LuFeO2(OH)2 in Cc; r2SCAN+U; net magnetic moment μ: 0.00 μB per atom
LaCo in P63/mmc; r2SCAN meta-GGA; net magnetic moment μ: 0.00 μB per atom
Cd2SnSe4 in P1; r2SCAN+rVV10; net magnetic moment μ: 0.00 μB per atom
Mn7Cl12 in #166; r2SCAN+U+rVV10 (remark: the magnetic order is undecided); net magnetic moment μ: 1.32 μB per atom
Zn2NaKP2 in #51; r2SCAN+rVV10; net magnetic moment μ: 0.00 μB per atom
Zn2BaSi2 in #139; DFT (PBEsol); net magnetic moment μ: 0.00 μB per atom
SnSe in Pnma; HSE06+D3; net magnetic moment μ: 0.00 μB per atom
La2NCl in R-3m; r2SCAN meta-GGA; net magnetic moment μ: 0.00 μB per atom